Computed values

At the r²SCAN+rVV10 level, a-AlYSiON (14.9 at.% Al, 12.6 at.% Y, 11.8 at.% Si, 52.9 at.% O and 7.9 at.% N) (remark: a learned potential made the glass) shows a density ρ of 3.71 g/cm³.
At the r²SCAN level, Heusler GaRu2Ta shows a modulus of elasticity in shear of 137 GPa, a Young modulus of 350 GPa, a negative ratio of transverse to axial strain of 0.28, a density ρ of 12.9 g/cm³, a B of 263 GPa and a universal anisotropy of 0.00.
At the r²SCAN with spin–orbit coupling level, mobile electrons in HfOs intermetallic (Pm-3m) (remark: The undoped crystal's own electrons and holes change the coefficient by 10 μV/K or more up to 10²¹ per cm³ at 300 K, up to 10²¹ at 600 K and up to 10²¹ at 900 K, and the second set's often at heavier doping and lower temperature too. Those values, of which some even have their sign reversed, hang on the overlap, and on giving electrons and holes the same relaxation time. HSE06 gives these bands no gap) shows a thermopower S with 1e+18 carriers/cm³ at 900 K of 14 μV/K, a thermopower S with 1e+19 carriers/cm³ at 900 K of 14 μV/K, a thermopower S with 1e+20 carriers/cm³ at 900 K of 14 μV/K and a thermopower S with 1e+21 carriers/cm³ at 900 K of 10 μV/K.
At the PBEsol+D3(BJ) level, MgK2ZnH4F2 (I4/mmm) shows a theoretical VBM–CBM gap of 0.82 eV.
According to r²SCAN, a substitutional Pb impurity at the Sn site (Pb_Sn) in HfCuSn intermetallic (I4/mmm) (on 1 of 10 sublattice sites) has an energy of substitution of 0.83 eV.
At the r²SCAN+rVV10 level, the tetragonal CuAlS2(110)/cubic ZnS(110) heterojunction (remark: this method missed its lab check) shows an Ec(CuAlS2) - Ec(ZnS) of 0.48 eV.
At the r²SCAN level, sodium magnesium hydride (Na2MgH4) (I4_1/acd) shows an energy above hull (E_hull) of 9 meV atom⁻¹, an atomization energy per atom of 2.17 eV per atom and a density ρ of 1.45 g/cm³.
At the r²SCAN+rVV10 level, Hf2S2Se4Zr (C2) shows a theoretical VBM–CBM gap of 0.87 eV.
According to r²SCAN, ZrTaNb2 intermetallic (Fm-3m) has a bulk modulus K of 156 GPa.
At the r²SCAN level, GeNa2PbSe2Te2 (Fmm2) shows a cell volume per atom of 28.5 Å³ per atom.
At the r²SCAN level, AcAg4Cd2 intermetallic (I4/mmm) shows a volume-specific absorption cross-section σ_abs/V of a small sphere in H₂O (400–700 nm) of 20 μm²/μm³ and a volume-specific absorption cross-section σ_abs/V of a small sphere in H₂O (700–1350 nm) of 4.3 μm²/μm³.
According to r²SCAN+rVV10 with HSE06 band edges, Ge on As's site in CdAs2 (I4122) has a number of unpaired electrons per defect of charge 0 of 1 and a number of unpaired electrons per defect of charge -1 of 0.00.
According to r²SCAN, substitutional C on the P site at the Au(001)/InP(001) interface (2D concentration of 1.43×10¹⁴ atoms per cm²) (remark: a lone dopant may differ; an idealized interface; this method failed its lab check on Si and Ge) has an energy change on moving the impurity from the main interface site to the P site in the bulk of InP of 0.61 eV, an energy change on moving the dopant from the main interface site to the P site in the sixth atomic layer on the InP side of 0.40 eV, an energy to move the impurity from the main interface site to the P site in the fourth atomic layer of InP of 0.17 eV and an energy for P-site substitution in the second InP atomic layer with respect to the main interfacial site of 0.00 eV.
According to r²SCAN+rVV10, ClK2NaO (Amm2) has an effective mass of holes in the b direction of 1.4 m_e and a hole eff. mass (c direction) of 1.4 m_e.
At the HSE06 level, Ca on Al's site next to N on O's site in alpha-Al2O3 (R-3c) (remark: the host may rearrange around Ca_Al–N_O(+2)) shows a metastable trap level Et − Ev (3+/2+) of 0.22 eV, a metastable trap depth Ec − Et (3+/2+) of 7.89 eV, a metastable trap level Et − Ev (2+/1+) of 2.53 eV and a metastable trap depth Ec − Et (2+/1+) of 5.57 eV.
According to r²SCAN, Sr3PtO6 (R-3) has a centroid of the Sr-projected phonon DOS of 140 1/cm, a centroid of the Pt-projected phonon DOS of 195 1/cm and a centroid of the O-projected phonon DOS of 380 1/cm.
According to r²SCAN with spin–orbit coupling, mobile electrons in lutetium palladium arsenide (LuPdAs) (P-62m) (remark: The undoped crystal's own electrons and holes change the coefficient by 10 μV/K or more up to 10²⁰ per cm³ at 300 K, up to 10²¹ at 600 K and up to 10²¹ at 900 K, and the second set's often at heavier doping and lower temperature too. Those values hang on the overlap, and on giving electrons and holes the same relaxation time. r2SCAN can close a real gap. HSE06 gives these bands no gap) has a highest power factor normalised by the relaxation time at 300 K of 2.7 ×10¹⁰ W/(m K² s), a highest power factor normalised by the relaxation time at 600 K of 10 ×10¹⁰ W/(m K² s) and a highest power factor normalised by the relaxation time at 900 K of 14 ×10¹⁰ W/(m K² s).
According to r²SCAN, lithium calcium osmium oxide (LiCa3OsO6) (R-3c) has a modulus of elasticity in shear of 62.0 GPa, a Young modulus of 157 GPa, a negative ratio of transverse to axial strain of 0.27, a density ρ of 5.17 g/cm³, a B of 112 GPa and a universal anisotropy of 0.15.
At the WC level, B2 MnPd (Pm-3m) (+2.4% biaxial strain in the (001) plane) (remark: not the ground state; doubtful) shows an E_strained − E_unstrained of -2.828 meV atom⁻¹.
At the r²SCAN level, V3Mn8Ga intermetallic (P3m1) shows a magnetisation μ0M of 0.19 T and a spin polarization P at the Fermi energy of -46 %.
According to r²SCAN, tungsten phosphide (W2P3) (C2/m) has a product of resistivity and electron mean free path along the least favourable axis of 42.1 ×10⁻¹⁶ Ω m².
According to r²SCAN, Hf3Ni2RhGa3 intermetallic (P-62m) has an average Bader volume of Hf of 13.8 Å^3, an average Bader volume of Ni of 17.0 Å^3, an average Bader volume of Rh of 18.9 Å^3 and an average Bader volume of Ga of 15.6 Å^3.
At the HSE06 level, MnSc2S4 (C2/m) shows a theoretical Eg^dir of 2.15 eV.
At the r²SCAN+rVV10 shifted to the HSE06 gap level, As2ClCu (R3m) shows a long-wavelength limit of the optical refractive index n∞ of 3.42, an optical dielectric constant of 11.7, a real part of the complex refractive index at 589 nm of 4.29, a Δn(λ → ∞) of 0.669, a Δn(589 nm) of 1.081 and a direct-transition absorption onset at α = 1 × 10⁴ cm⁻¹ of 1.77 eV.